Computed values

| Formula | Space group | Theory | vib. free energy (50 K) [meV/atom] | vib. free energy (100 K) [meV/atom] | vib. free energy (200 K) [meV/atom] | vib. free energy (298 K) [meV/atom] | vib. free energy (600 K) [meV/atom] | vib. free energy (1000 K) [meV/atom] |
|---|---|---|---|---|---|---|---|---|
| ferrous hydrazinium sulfate (Fe(N2H5)2(SO4)2) | #2 | r2SCAN+U+rVV10 | 196 | 195 | 189 | 179 | 126 | 16 |
| In1 S6 Sc3 | #146 | DFT (r2SCAN) | 39 | 36 | 22 | -3 | -120 | -335 |
| Ba2 Gd2 O13 Si4 | #15 | DFT (r2SCAN) | 80 | 78 | 69 | 53 | -30 | -193 |
| Cu4 Hf1 Te4 | #121 | r2SCAN+rVV10 | 22 | 16 | -10 | -47 | -204 | -473 |
| O3-NaRhO2 | - | DFT (r2SCAN) | 66 | 65 | 58 | 43 | -37 | -200 |
| Ir1 O6 Ta1 Zn1 | #102 | DFT (r2SCAN) | 67 | 66 | 57 | 40 | -46 | -216 |
| Mg6In2N | Fm-3m | DFT (r2SCAN) | 38 | 35 | 18 | -8 | -130 | -351 |
| AlCr5Se8 | F-43m | DFT (r2SCAN) | 34 | 31 | 14 | -14 | -141 | -369 |